DFT results

DFT-LDA run on BaMg2AuSi (Fmm2) finished: conventional cell volume = 465.6 Å³, number of atoms in the cell = 20
r2SCAN meta-GGA run on Zr5Ru4Pd (P4/mmm) finished: conventional cell volume (10 atoms) = 176.0 Å³
r2SCAN meta-GGA run on Cu1 Se2 Y1 (P2_1/c, monoclinic) finished: conventional cell volume = 338.4 Å³, number of formula units Z = 4, volume per atom = 21.15 Å³
r2SCAN+rVV10 run on Bi1 Li1 Na1 (Pmmn, orthorhombic) finished: conventional cell volume = 147.1 Å³, number of atoms in the cell = 6
SevenNet-l3i5 (machine-learned potential) run on aluminum (Al) (Ia-3d, cubic) finished: conventional cell volume (16 atoms) = 386.5 Å³
DFT-LDA run on cubic Laves phase YNi2 finished: conventional cell volume = 340.2 Å³, number of formula units Z = 8
HSE06 hybrid DFT run on ordered Mg0.4Cd0.6Se (R-3m, rhombohedral) finished: conventional cell volume (hexagonal axes, 30 atoms) = 660.3 Å³
r2SCAN meta-GGA run on half-Heusler titanium cobalt antimonide finished: conventional cell volume (Z = 4) = 200.6 Å³
r2SCAN meta-GGA run on Ag1 Mo2 O8 Yb1 (I-4, tetragonal) finished: conventional cell volume (24 atoms) = 301.9 Å³, volume per atom = 12.58 Å³
rMS-RPBEl run on A15 Mo3Ir finished: conventional cell volume (Z = 2) = 122.0 Å³
PW91 run on hcp Ir (P63/mmc) finished: conventional cell volume = 29.13 Å³, number of atoms in the cell = 2
HSE06 hybrid DFT run on Fe5 Ir1 (Cmmm, orthorhombic) finished: conventional cell volume (12 atoms) = 154.0 Å³, volume per atom = 12.83 Å³